formula, space group, theory, result
Rb₂LiIrCl₆, "P3̄m1, trigonal", r2SCAN+rVV10, effective mass of electrons 1.40 m_e
LaPdAuSn, P-3m1, r2SCAN, wavelength at the reflectance minimum 680 nm; R_min at the reflectivity dip 38 %
Al₆P₄AsSb, "P3m1, trigonal", PBEsol, lowest zone-center optical phonon frequency (negative if imaginary) 41.08 1/cm; average κL at 300 K 20.83 W/(m·K); in-plane (⊥ c) lattice thermal conductivity at 300 K 27.48 W/(m·K); mean κ_lat of the monoisotopic crystal at T = 300 K 20.90 W/(m·K)
SrCaZn2Si2, P-3m1, HSE06, DOS near EF (about ±0.2 eV) 0.123 states/eV per atom
In₃VO₆, "R3̄, rhombohedral", r2SCAN+U and PBEsol+U, strongest IR peak position 399 1/cm; integrated intensity of the strongest infrared absorption band 1760 km/mol; total integrated IR intensity 7390 km/mol; highest polar longitudinal optical phonon frequency 636 1/cm
SrCaCuGe₂Si, "Fmmm, orthorhombic", r2SCAN, elastic modulus c44 33.7 GPa; elastic modulus c55 66.0 GPa; elastic modulus c66 37.7 GPa
Li₄Pr₃Ge₄, "Immm, orthorhombic", r2SCAN, real relative permittivity (n² − k²) at 633 nm 6.4; imaginary part of the dielectric function at 633 nm 16
Rb₂NaCrF₆, "Fm3̄m, cubic", r2SCAN+U and HSE06, static relative permittivity 5.6